rSCAN predicts that hexagonal Ag3Cd (P-6m2, hexagonal) has a conventional cell volume (Z = 1) of 72.17 Å³.
PBE+D3(BJ) gives cubic Ca3Cl3N (Pm-3m, cubic) a conventional cell volume (Z = 1) of 152.3 Å³.
LDA predicts that cubic AgLa5S8 (F-43m, cubic) has a conventional cell volume of 1601 Å³ and a number of formula units Z of 4.
EAM (force field) predicts that tetragonal AgCuTi2 (P4/mmm, tetragonal) has a conventional cell volume of 65.24 Å³ and a number of atoms in the cell of 4.
PBEsol predicts that tetragonal Pb4Se2SnTe3 (I4mm, tetragonal) has a conventional cell volume of 620.1 Å³ and a number of atoms in the cell of 20.
r2SCAN gives Ga4S4TeSe (Imm2) a conventional cell volume of 510.5 Å³, a number of atoms in the cell of 20 and a volume per atom of 25.53 Å³.
MS2 gives LaYInAl (F-43m) a conventional cell volume of 426.1 Å³ and a number of atoms in the cell of 16.
MACE-MPA-0 (machine-learned potential) gives orthorhombic N2V2WZr (Pmma, orthorhombic) a conventional cell volume (12 atoms) of 143.5 Å³.
r2SCAN gives monoclinic GaIn3S4Te2 (Cm, monoclinic) a conventional cell volume (20 atoms) of 594.4 Å³.
r2SCAN predicts that hexagonal AlCuMg3Y3Zn (P-6, hexagonal) has a conventional cell volume of 203.0 Å³ and a number of atoms in the cell of 9.
PET-OMat-S (machine-learned potential) predicts that tetragonal CuPd2Ti (I4/mmm, tetragonal) has a conventional cell volume of 115.2 Å³ and a number of formula units Z of 2.
r2SCAN gives cubic sulfur (S) (Pm-3m, cubic) a conventional cell volume of 16.93 Å³ and a number of atoms in the cell of 1.
PBE predicts that rhombohedral silver aluminum telluride (AgAlTe2) (R-3m, rhombohedral) has a conventional cell volume (hexagonal axes, 12 atoms) of 300.7 Å³.
SevenNet-l3i5 (machine-learned potential) gives cubic Mn2NbZr (Fm-3m, cubic) a conventional cell volume of 251.3 Å³, a number of formula units Z of 4 and a volume per atom of 15.70 Å³.
HSE06 predicts that Ag2Ti4O9 (P-3c1) has a conventional cell volume (Z = 2) of 340.8 Å³ and a volume per atom of 11.36 Å³.
r2SCAN predicts that Ag3ZrSe4 (Fmm2) has a conventional cell volume (32 atoms) of 877.7 Å³.
r2SCAN predicts that cubic Hf2MgOs (Fm-3m, cubic) has a conventional cell volume of 295.5 Å³ and a number of atoms in the cell of 16.
SevenNet-0 (machine-learned potential) gives HfZr2TiS8 (P-4m2) a conventional cell volume of 239.9 Å³ and a number of formula units Z of 1.
r2SCAN+rVV10 gives monoclinic Bi2Pd2Sr (C2/m, monoclinic) a conventional cell volume of 256.2 Å³ and a number of atoms in the cell of 10.
r2SCAN gives monoclinic N4SiSnZn2 (Pc, monoclinic) a conventional cell volume of 189.0 Å³ and a number of atoms in the cell of 16.
EAM (force field) gives orthorhombic Al5TaTi6 (Cmmm, orthorhombic) a conventional cell volume (24 atoms) of 434.6 Å³ and a volume per atom of 18.11 Å³.
PET-MAD-S 1.6+D3(BJ) (machine-learned potential) predicts that trigonal Cd2HgMgTe4 (P3m1, trigonal) has a conventional cell volume of 274.4 Å³, a number of formula units Z of 1 and a volume per atom of 34.30 Å³.
PBE predicts that hexagonal Nb3O6Y (P6_322, hexagonal) has a conventional cell volume (Z = 2) of 263.0 Å³.
r2SCAN gives hexagonal CeS6Ta3 (P-62m, hexagonal) a conventional cell volume of 207.4 Å³ and a number of formula units Z of 1.
r2SCAN+U predicts that Rb2NaU2O7 (Cmcm) has a conventional cell volume (Z = 4) of 839.5 Å³.
PBE gives trigonal AgAu3In (P3m1, trigonal) a conventional cell volume (5 atoms) of 104.8 Å³.
HSE06 gives orthorhombic BaBi2CaZn (Cmc2_1, orthorhombic) a conventional cell volume (20 atoms) of 669.7 Å³.
MACE-MPA-0 (machine-learned potential) predicts that monoclinic lanthanum diarsenide (LaAs2) (P2_1/m, monoclinic) has a conventional cell volume (6 atoms) of 147.0 Å³.
PBE gives hexagonal Ge3H4SnV4 (P-6m2, hexagonal) a conventional cell volume of 135.0 Å³ and a number of formula units Z of 1.
HSE06 predicts that orthorhombic strontium tellurite (SrTeO3) (Pbcn, orthorhombic) has a conventional cell volume of 1570 Å³ and a number of atoms in the cell of 80.
PBEsol predicts that trigonal Cu2Mg6Pd (P-3m1, trigonal) has a conventional cell volume (Z = 1) of 155.2 Å³ and a volume per atom of 17.24 Å³.
r2SCAN gives orthorhombic AuZn2 (Cmcm, orthorhombic) a conventional cell volume (Z = 4) of 181.8 Å³.